With r²SCAN, we obtain for hexagonal Sn2In3AuCa3 (space group P-62m) an E_above_hull of 0.0 meV/atom, an E_coh of 3.27 eV atom⁻¹, a DOS(E_F) of 0.19 per eV per atom, a Sommerfeld constant without mass enhancement of 4.14 mJ/(mol K²), a density of 6.40 g/cm³ and a formation energy with SOC of -0.674 eV atom⁻¹.

Calculations on orthorhombic Nb5Ti5Sb6 (space group Amm2) with r²SCAN yield an E_above_hull of 100 meV/atom, an E_coh of 4.81 eV atom⁻¹, a DOS(E_F) of 0.57 per eV per atom, a Sommerfeld constant without mass enhancement of 21.4 mJ/(mol K²), a density of 7.79 g/cm³ and a formation energy with SOC of -0.382 eV atom⁻¹.

With r²SCAN, we obtain for orthorhombic AlZr2Si3 (space group Amm2) an E_above_hull of 19 meV/atom, an E_coh of 5.47 eV atom⁻¹, a DOS(E_F) of 0.25 per eV per atom, a Sommerfeld constant without mass enhancement of 3.60 mJ/(mol K²) and a density of 4.76 g/cm³.

With r²SCAN, we obtain for hexagonal Cu4Ti3Ge2 (space group P-62m) an E_above_hull of 34 meV/atom, an E_coh of 4.53 eV atom⁻¹, a DOS(E_F) of 0.47 per eV per atom, a Sommerfeld constant without mass enhancement of 10.08 mJ/(mol K²) and a density of 7.16 g/cm³.

With r²SCAN, we obtain for monoclinic MnNa3Sb2Se6 (space group C2/m) an E_above_hull of 35 meV/atom, an E_coh of 3.03 eV atom⁻¹, a DOS(E_F) of 0.48 per eV per atom, a Sommerfeld constant without mass enhancement of 13.6 mJ/(mol K²), a density of 4.78 g/cm³ and a formation energy with SOC of -0.801 eV atom⁻¹.

Calculations on tetragonal OsLaSi3 (space group I4mm) with r²SCAN yield an E_above_hull of 3 meV/atom, an E_coh of 5.88 eV atom⁻¹, a DOS(E_F) of 0.37 per eV per atom, a Sommerfeld constant without mass enhancement of 4.35 mJ/(mol K²), a density of 7.48 g/cm³ and a formation energy with SOC of -0.662 eV atom⁻¹.

With r²SCAN, we obtain for monoclinic AuCuPd3 (space group C2/c) an E_above_hull of 13 meV/atom, an E_coh of 4.00 eV atom⁻¹, a DOS(E_F) of 0.74 per eV per atom, a Sommerfeld constant without mass enhancement of 8.70 mJ/(mol K²), a density of 12.98 g/cm³ and a formation energy with SOC of -0.087 eV atom⁻¹.

Calculations on orthorhombic AlRuLa (space group Pnma) with r²SCAN yield an E_above_hull of 66 meV/atom, an E_coh of 5.11 eV atom⁻¹, a DOS(E_F) of 0.56 per eV per atom, a Sommerfeld constant without mass enhancement of 3.96 mJ/(mol K²) and a density of 7.15 g/cm³.

Calculations on PdPt5As (space group P4/mmm) with r²SCAN yield an E_above_hull of 53 meV/atom, an E_coh of 5.16 eV atom⁻¹, a DOS(E_F) of 0.76 per eV per atom, a Sommerfeld constant without mass enhancement of 12.53 mJ/(mol K²), a density of 17.24 g/cm³ and a formation energy with SOC of -0.089 eV atom⁻¹.

With r²SCAN, we obtain for trigonal MoVTi (space group P3m1) an E_above_hull of 24 meV/atom, an E_coh of 5.07 eV atom⁻¹, a DOS(E_F) of 0.85 per eV per atom, a Sommerfeld constant without mass enhancement of 6.03 mJ/(mol K²) and a density of 7.12 g/cm³.

Calculations on tetragonal Pd9CoMn2 (space group P4/mmm) with r²SCAN yield an E_above_hull of 18 meV/atom, an E_coh of 4.25 eV atom⁻¹, a DOS(E_F) of 0.79 per eV per atom, a Sommerfeld constant without mass enhancement of 22.4 mJ/(mol K²) and a density of 10.65 g/cm³.

Calculations on rhombohedral Pd8MgY3 (space group R3m) with r²SCAN yield an E_above_hull of 112 meV/atom, an E_coh of 4.67 eV atom⁻¹, a DOS(E_F) of 0.36 per eV per atom, a Sommerfeld constant without mass enhancement of 10.2 mJ/(mol K²) and a density of 8.66 g/cm³.